According to PBEsol+DMFT at 600 K with a fixed double counting, paramagnetic, Mn₃CoB₄ [No. 6] has a paramagnetic DMFT band gap of 0.0 eV, a DMFT mass enhancement of 2.77, a DMFT electronic specific heat coefficient per formula unit of 63.0 mJ/(mol K²), a maximum instantaneous local moment along a single axis (DMFT) of 2.30 Bohr magnetons and a maximum persistent local magnetic moment along one axis in the paramagnetic state (DMFT) of 1.36 Bohr magnetons. According to PBEsol+DMFT at 600 K with a fixed double counting, paramagnetic, Ti₂Ge [No. 189] has a paramagnetic DMFT band gap of 0.0 eV, a DMFT mass enhancement of 1.23, a DMFT electronic specific heat coefficient per formula unit of 4.6 mJ/(mol K²), a maximum instantaneous local moment along a single axis (DMFT) of 1.65 Bohr magnetons and a maximum persistent local magnetic moment along one axis in the paramagnetic state (DMFT) of 0.14 Bohr magnetons.